CsAu3Ga2 in Pnma by r2SCAN => electrons per atom (filled shells, Ga 4p) 2.4, band centre from the Fermi level (filled shells, Ga 4p) -3.75 eV
NaMn2N3 in Cmc21, (001) surface by r2SCAN (remark: on the NaMn2N side of (001), O next to Mn and Na, H to N) => energy of H2O's fragments side by side in r2SCAN -1.23 eV
Y4Rh3Ag in P4/mmm by r2SCAN (remark: metallic, and in good metals electrons carry most of the heat) => bulk over shear modulus 3.00, longitudinal sound speed 4.33 km/s, transverse sound speed 2.08 km/s, mean sound speed 2.34 km/s, Debye temperature 253 K, minimum lattice thermal conductivity 0.62 W/(m K)
molybdenum tungsten oxide MoWO5 in C2/c by vdW-DF-cx => calculated band gap 0.00 eV
HfTaVO6 in P42nm by r²SCAN+U => gap slope with pressure -6.1 meV/GPa, calculated gap slope with log volume 1.39 eV, calculated least direct gap slope with log volume 1.39 eV, log moment slope with log volume 0.19, hydrostatic bulk modulus 227 GPa
La2MgCu3Ge4 in P-4m2 by r2SCAN => resistivity times mean free path along worst axis 35.4 ×10⁻¹⁶ Ω m²
Fm-3m YP(100) on Fm-3m NdS(100) by r²SCAN+rVV10 => work of separation 1.91 J/m², shortest distance across 2.85 Å, contact potential 1.66 eV
B2 ScPd by r2SCAN => interband ε2 (3 eV) 4.2, interband ε2 (5 eV) 14
lanthanum zirconium sulfide La2ZrS5 in Pnma by PBE => formation energy -2.01 eV/atom
amorphous HfSiO4, electrons trapped by the film itself by HSE06 (remark: this method failed its lab check; a learned potential made the glass) => standard deviation over sites of the transition level above valence band (0/-1) 0.13 eV, standard deviation over sites of the transition level above valence band (-1/-2) 0.56 eV, standard deviation over sites of the transition level above valence band (0/-2) 0.24 eV
rubidium palladium oxide Rb2PdO2 in Immm by HSE06 => calculated least direct gap 3.24 eV, calculated band gap with spin-orbit coupling 3.01 eV
gold tin telluride AuSn2Te in R-3m by r²SCAN+rVV10 => width of hyperbolic range 0.00 eV, mean interband ε2 from 800 to 2500 nm 48
CuMg30FeO32 in P4/mmm by r²SCAN+U => other spins edge below the valence band top 0.30 eV, other spins edge above the conduction band bottom 3.18 eV
barium calcium palladium silicide BaCaPdSi3 in Fmmm by r2SCAN => mean interband ε2 from 800 to 2500 nm 17
intermetallic Ba3Zn2Ga4 in P-62m by r2SCAN => volume 28.7 Å³/atom
V2Si2O7 in Fd-3m by r²SCAN + SOC => orbital moments (spins along a, V) -0.029 μB